First-principles data

1. YNi4ZnGa2 [R-3m]: DFT-r2SCAN plasma energy ħω_p 4.79 eV, rms band velocity at the Fermi level 4.76 ×10⁵ m/s, ρ0λ product 11.3 ×10⁻¹⁶ Ω m², lowest free-carrier plasma energy 3.71 eV, maximum plasma frequency 5.24 eV, ρλ along the most favorable axis 9.15 ×10⁻¹⁶ Ω m²
2. Rb2CoMnSe4 [Fddd]: DFT-HSE06 computed Eg 0.3 eV
3. TaAlGe [I4mm, tetragonal]: PET-OMat-S (machine-learned potential) ΔHf -0.1 eV atom⁻¹
4. Co2Mn3Fe(PO4)6 [P1, triclinic]: r2SCAN+U Nv at room temperature 1.1e+20 cm⁻³, splitting between the top valence band and the next same-spin band 0.72 eV, separation of the valence-band edges of the two spin channels 0.79 eV